| Formula | Symmetry | Functional | Remark | Result |
|---|---|---|---|---|
| Hf2PbS | P-6m2, no. 187 | r2SCAN | - | cell volume V (4 atoms) 80.80 Å³ |
| Ba2ZrTaO6 | Fm-3m, no. 225 | r2SCAN+D3(BJ)-ATM | - | cell volume V (Z = 4) 567.9 Å³ |
| RbHS | R3m, no. 160 | PET-OMat-S (machine-learned potential) | - | cell volume V (hexagonal axes) 251.2 Å³; number of atoms in the cell 9 |
| In6P2As2BiSb | C2, no. 5 | SevenNet-0 (machine-learned potential) | - | cell volume V (24 atoms) 746.8 Å³; volume per atom 31.12 Å³ |
| IrAuIn2 | Pmmm, no. 47 | r2SCAN+SOC | - | cell volume V 72.80 Å³; number of formula units Z 1 |
| IrCu5 | C2/m, no. 12 | PET-OMat-S (machine-learned potential) | - | cell volume V (12 atoms) 148.8 Å³ |
| Ba2Mg6PbSi2 | Cm, no. 8 | PBEsol | - | cell volume V (Z = 4) 1172 Å³ |
| GaSb | - | SevenNet-0 (machine-learned potential) | - | cell volume V (8 atoms) 240.4 Å³ |
| MoSi | Pnma, no. 62 | r2SCAN | - | cell volume V 111.9 Å³; number of atoms in the cell 8 |
| MnInNO | Pmc21, no. 26 | PBEsol | not the ground state | cell volume V (8 atoms) 113.6 Å³; volume per atom 14.20 Å³ |
| Na3Ag5Se4 | P-43m, no. 215 | PET-MAD-S 1.6 (machine-learned potential) | - | cell volume V (12 atoms) 274.0 Å³ |
| ordered BeSe0.4Te0.6 | I-4m2, no. 119 | PET-OMat-S (machine-learned potential) | - | cell volume V (20 atoms) 410.4 Å³ |
| RuIr6Zn | P4/mmm, no. 123 | r2SCAN | - | cell volume V (Z = 1) 112.3 Å³ |
| V2FeC2 | Cmcm | r2SCAN | - | cell volume V (Z = 4) 186.2 Å³ |
| Cs2CuBiBr6 | Fm-3m, no. 225 | r2SCAN | - | cell volume V 1349 Å³; number of formula units Z 4 |
| LaRuSi3 | I4mm, no. 107 | RPBE | - | cell volume V 186.1 Å³; number of atoms in the cell 10 |
| Ca2CoAlO6 | C2/m, no. 12 | PBEsol | - | cell volume V (20 atoms) 199.3 Å³ |
| TiCoSi4 | Amm2, no. 38 | r2SCAN | - | cell volume V 154.4 Å³; number of formula units Z 2 |
| SrCaTiO4 | P4/nmm | r2SCAN+rVV10 | - | cell volume V 180.2 Å³; number of atoms in the cell 14 |
| Ba2CaMoO6 | Fm-3m | PBE | - | cell volume V (Z = 4) 604.6 Å³ |
| Cs2Ag2La2BrCl9 | C2 | r2SCAN+rVV10 | - | cell volume V 903.7 Å³; number of atoms in the cell 32; volume per atom 28.24 Å³ |
| MnCoGa2 | P4/mmm, no. 123 | PBEsol | - | cell volume V (Z = 1) 48.40 Å³; volume per atom 12.10 Å³ |
| CsLuSiS4 | C2/m, no. 12 | HSEsol | - | cell volume V 774.5 Å³; number of formula units Z 4; volume per atom 27.66 Å³ |
| TaSSe | P-6m2, no. 187 | rev-vdW-DF2 | - | cell volume V 125.0 Å³; number of formula units Z 2; volume per atom 20.84 Å³ |